Simulation summary

We ran r²SCAN on a (010)-oriented surface of NSiTi3 in Cmcm, No. 63 (half a layer of Si termination above half a layer of Si and 2 Ti) and found that its surface energy γ is 2.48 J/m^2.
We ran r²SCAN on a (001)-oriented surface of CrN3Ti2 in Immm, No. 71 and found that its surface energy γ is 1.29 J/m^2.